DFT results

Crystal  Space group  Theory  Result
Cs2PtCl3I3  #160  GGA-PBEsol  unit cell volume (hexagonal axes) 964.1 Å³; number of atoms in the cell 27; volume per atom 35.71 Å³
CuAuSb4  #43  r2SCAN+SOC  unit cell volume 1186 Å³; number of formula units Z 8